First-principles data

Within HSE06, KNaGeO3 [Pna21] is found to have a conventional cell volume (24 atoms) of 356.4 Å³.

Within PET-OMat-S (machine-learned potential), Mg3BN3 [P63/mmc] is found to have a conventional cell volume (14 atoms) of 177.4 Å³.

YPb2TaO6 [Amm2] was studied in SevenNet-l3i5+D3(BJ) (machine-learned potential), where its conventional cell volume equals 314.8 Å³ and its number of formula units Z equals 2.

Within r2SCAN, Hf2ReAl [P4/mmm] is found to have a conventional cell volume (Z = 1) of 72.04 Å³ and a volume per atom of 18.01 Å³.

Ti2TaFe [I4/mmm] was studied in PET-OMat-S (machine-learned potential), where its conventional cell volume (16 atoms) equals 246.2 Å³.

InTlSe₂ [I4/mcm, No. 140] was studied in LDA, where its conventional cell volume (16 atoms) equals 395.6 Å³.

La₄Zn₃O₉ [Pnma, No. 62] was studied in r2SCAN, where its conventional cell volume equals 890.2 Å³ and its number of atoms in the cell equals 64.

W₄Os [I4/m, No. 87] was studied in r2SCAN, where its conventional cell volume equals 155.9 Å³ and its number of atoms in the cell equals 10.

Au₄SnSiS₆ [Cm, No. 8] was studied in optB86b-vdW (remark: doubtful: it relaxed to a cell whose proportions differ from the given one's by over 8%), where its conventional cell volume equals 566.6 Å³ and its number of formula units Z equals 2.

Within r2SCAN+D3, CsIO3 [R3m] is found to have a conventional cell volume (hexagonal axes) of 301.1 Å³ and a number of formula units Z of 3.

Within r2SCAN+D3(BJ)-ATM, BaY₂O₄ [Fd3̄m, No. 227] is found to have a conventional cell volume (56 atoms) of 980.5 Å³ and a volume per atom of 17.51 Å³.

Nb₂WCN₂ [Amm2, No. 38] was studied in PBEsol, where its conventional cell volume (12 atoms) equals 127.2 Å³ and its volume per atom equals 10.60 Å³.

Within r2SCAN, GeSi3H2Cl2 [Pm] is found to have a conventional cell volume of 174.7 Å³ and a number of atoms in the cell of 8.

Within r2SCAN+D3(BJ)-ATM, ZnHfO₃ [R3̄, No. 148] is found to have a conventional cell volume (hexagonal axes) of 343.8 Å³ and a number of formula units Z of 6.

Within r2SCAN+SOC, Nb2Pt [I4/mcm] is found to have a conventional cell volume of 212.3 Å³ and a number of atoms in the cell of 12.

Within HSEsol, Sn₃Ge₅Si₂O₂₀ [Cmm2, No. 35] is found to have a conventional cell volume of 572.4 Å³ and a number of atoms in the cell of 60.

Within r2SCAN, Rh₅Zn₂GeB₂ [P4/mbm, No. 127] is found to have a conventional cell volume of 247.0 Å³, a number of atoms in the cell of 20 and a volume per atom of 12.35 Å³.

Mg₂HfGe₅Se₁₂ [P312, No. 149] was studied in r2SCAN, where its conventional cell volume equals 511.4 Å³ and its number of formula units Z equals 1.

Within PBE, NaLiO [P63/mmc] is found to have a conventional cell volume (6 atoms) of 66.00 Å³.

AgAlSe₂ [P4̄m2, No. 115] was studied in PET-OMat-S (machine-learned potential), where its conventional cell volume equals 101.0 Å³, its number of atoms in the cell equals 4 and its volume per atom equals 25.25 Å³.

Within LDA+U, Cs5CuO2Te [P4/mmm] is found to have a conventional cell volume (Z = 1) of 309.5 Å³.

Within r2SCAN+D4, Ge₃TeSe₂ [Cm, No. 8] is found to have a conventional cell volume (Z = 2) of 299.9 Å³.

K3CuCd2F9 [C2/m] was studied in r2SCAN+U, where its conventional cell volume equals 459.9 Å³ and its number of atoms in the cell equals 30.

Within r2SCAN, V₂MoO₈ [P2, No. 3] is found to have a conventional cell volume (Z = 1) of 143.0 Å³.